1. TaW2CN2 (space group No. 38): DFT-r2SCAN electron-phonon coupling constant λ 0.710, conduction-electron mean free path at 300 K 4.299 nm
2. Ge3C (space group No. 156), (10-10) biaxial strain, ε = -0.8%: DFT-PBEsol electron-phonon coupling constant λ 0.535, conduction-electron mean free path at 300 K 5.657 nm
3. PtAg3 (space group No. 221): DFT-r2SCAN electron-phonon coupling constant λ 0.123, conduction-electron mean free path at 300 K 42.73 nm
4. V2AlC MAX phase (space group No. 194), (10-10) biaxial strain, ε = -0.5%: DFT-PBEsol electron-phonon coupling constant λ 0.255, conduction-electron mean free path at 300 K 8.352 nm